Mn2F5 (space group P21)
functional: r2SCAN+U+rVV10
total magnetization per formula unit: 9.00 Bohr magnetons

Ca6Sn2P (space group P-62m)
functional: DFT (r2SCAN)
magnetic moment: 1.07 μB/formula unit

tetragonal Rb2TeBr6 (space group I4/m)
functional: r2SCAN+rVV10
net magnetic moment: 0.00 μB per formula unit

Cr2O3 (space group R-3c)
functional: LAK
remark: not the ground state
total spin moment: 6.0 μB/formula unit

2H-AgNiO2 (space group P63/mmc)
functional: r2SCAN+U
net moment: 1.0 μB/formula unit

ScAs5 (space group P21/m)
functional: DFT (r2SCAN)
net moment: 0.00 μB/formula unit

ScTaIr2SnTe (space group P-4m2)
functional: DFT (r2SCAN)
net magnetic moment: 0.00 μB per formula unit

Co4Ti3Al (space group Im-3m)
functional: optB88-vdW
remark: another spin order may be lower
total spin moment: 1.88 μB/formula unit

Ti2FeF9 (space group P-3m1)
functional: DFT (LDA)
remark: another spin order may be lower
total spin moment: 3.0 μB per formula unit

VCo2Ge (space group Fm-3m)
functional: DFT (PBEsol)
magnetic moment: 2.75 μB per formula unit

MoBSe (space group P-3m1)
functional: DFT (r2SCAN)
net magnetic moment: 0.00 μB per formula unit

CuHg2GaS4 (space group I-4)
functional: r2SCANh
net magnetic moment: 0.00 μB per formula unit